NiSi/AlGaSb2(110) was studied in r²SCAN with HSE06 band edges (remark: this method failed a lab check: a barrier's change between two contacts on one III–V crystal; this method failed a lab check: a barrier's change between two nitrides or other such compounds on Si or Ge), where its n-type Schottky barrier height equals 0.40 eV and its p-type Schottky barrier height equals 0.45 eV.

Within PET-OMAD-S (machine-learned potential), ordered Cd0.8Zn0.2S0.8Te0.2 in Imm2 is found to have an arithmetic mean of the Voigt and Reuss shear moduli of 11.69 GPa, an aggregate Young's modulus Y (VRH) of 32.84 GPa, a VRH Poisson's ratio of 0.405, a longitudinal wave velocity of the polycrystalline aggregate of 3.792 km/s, a transverse sound velocity v_t of the polycrystalline aggregate of 1.518 km/s and a Debye temperature from elastic wave velocities of 174.5 K.

Ca11(CN2)2N6 in P42/mnm was studied in r2SCAN, where its frequency ω of the strongest infrared-active mode equals 2069 cm^-1, its intensity of the strongest IR band equals 5070 km/mol, its sum of infrared (IR) band intensities equals 21574 km/mol and its maximum polar-mode LO frequency ω_LO equals 2085 cm^-1.

Within r2SCAN, Ruddlesden–Popper Li2SrTa2O7 in Cmcm is found to have an energy offset between the first and second valence bands of 0.00 eV.